Calculations on Sb2Se3 (R-3c) with r2SCAN + spin-orbit coupling (remark: The undoped crystal's own electrons and holes change the coefficient by 10 μV/K or more up to 10¹⁸ per cm³ at 300 K, up to 10¹⁹ at 600 K and up to 10²⁰ at 900 K, and the second set's often at heavier doping and lower temperature too. Those values, of which some even have their sign reversed, hang on the gap, and on giving electrons and holes the same relaxation time. r2SCAN usually makes a gap too narrow. HSE06 gives these bands a gap of 0.30 eV) yield a thermoelectric power of the undoped crystal parallel to the a axis at 300 K of -23 μV/K, a thermoelectric power of the undoped crystal parallel to the a axis at 600 K of -14 μV/K, a thermoelectric power of the undoped crystal parallel to the a axis at 900 K of -9 μV/K, a thermopower S (undoped, c direction, 300 K) of -125 μV/K, a thermopower S (undoped, c direction, 600 K) of -132 μV/K and a thermopower S (undoped, c direction, 900 K) of -123 μV/K.
With HSE06 + spin-orbit coupling, we obtain for ScTaIr2Sb2 (Pmn21) a thermoelectric power of the undoped crystal parallel to the a axis at 600 K of 428 μV/K, a thermoelectric power of the undoped crystal parallel to the a axis at 900 K of 283 μV/K, an intrinsic Seebeck coefficient along the b axis at 600 K of -956 μV/K, an intrinsic Seebeck coefficient along the b axis at 900 K of -659 μV/K, a thermopower S (undoped, c direction, 600 K) of -275 μV/K and a thermopower S (undoped, c direction, 900 K) of -221 μV/K.
Calculations on Sn$_2$Zr$_3$S$_8$ (C2/m, monoclinic) with HSE06 + spin-orbit coupling yield a thermopower S (undoped, best-conducting direction, 600 K) of 37 μV/K, a thermopower S (undoped, best-conducting direction, 900 K) of 150 μV/K, an intrinsic Seebeck coefficient along the second most conductive axis at 600 K of 748 μV/K, an intrinsic Seebeck coefficient along the second most conductive axis at 900 K of 487 μV/K, a Seebeck coefficient α without doping (third most conductive axis, T = 600 K) of -662 μV/K and a Seebeck coefficient α without doping (third most conductive axis, T = 900 K) of -474 μV/K.
With r2SCAN + spin-orbit coupling, we obtain for Nb$_3$SnS$_6$ (P6$_3$22, hexagonal) (remark: The undoped crystal's own electrons and holes change the coefficient by 10 μV/K or more up to 10²¹ per cm³ at 300 K, up to 10²¹ at 600 K and up to 10²¹ at 900 K, and the second set's often at heavier doping and lower temperature too. Those values hang on the overlap, and on giving electrons and holes the same relaxation time. r2SCAN can close a real gap. HSE06 gives these bands no gap) a thermoelectric power of the undoped crystal parallel to the a axis at 300 K of 14 μV/K, a thermoelectric power of the undoped crystal parallel to the a axis at 600 K of 27 μV/K, a thermoelectric power of the undoped crystal parallel to the a axis at 900 K of 38 μV/K, a thermopower S (undoped, c direction, 300 K) of 24 μV/K, a thermopower S (undoped, c direction, 600 K) of 50 μV/K and a thermopower S (undoped, c direction, 900 K) of 77 μV/K.
Calculations on Ca$_2$Ba$_2$P$_2$S (I4/mmm, tetragonal) with HSE06 + spin-orbit coupling yield a thermoelectric power of the undoped crystal parallel to the a axis at 600 K of -631 μV/K, a thermoelectric power of the undoped crystal parallel to the a axis at 900 K of -435 μV/K, a thermopower S (undoped, c direction, 600 K) of 697 μV/K and a thermopower S (undoped, c direction, 900 K) of 487 μV/K.
Calculations on ScCuTe$_2$ (R3m, rhombohedral) with HSE06 + spin-orbit coupling yield an intrinsic thermopower at 300 K of 186 μV/K, an intrinsic thermopower at 600 K of 85 μV/K and an intrinsic thermopower at 900 K of 51 μV/K.
Calculations on CdSiP$_2$ chalcopyrite with r2SCAN + spin-orbit coupling yield a thermoelectric power of the undoped crystal parallel to the a axis at 900 K of -412 μV/K and a thermopower S (undoped, c direction, 900 K) of -187 μV/K.
Calculations on Ba$_3$RhC$_3$N$_3$ (P6$_3$/m, hexagonal) with r2SCAN + spin-orbit coupling (remark: The undoped crystal's own electrons and holes change the coefficient by 10 μV/K or more up to 10¹⁹ per cm³ at 600 K and up to 10²⁰ at 900 K, and the second set's often at heavier doping and lower temperature too. Those values, of which some even have their sign reversed, hang on the gap, and on giving electrons and holes the same relaxation time. r2SCAN usually makes a gap too narrow. HSE06 gives these bands a gap of 0.97 eV) yield an intrinsic thermopower at 300 K of -322 μV/K, an intrinsic thermopower at 600 K of -176 μV/K and an intrinsic thermopower at 900 K of -134 μV/K.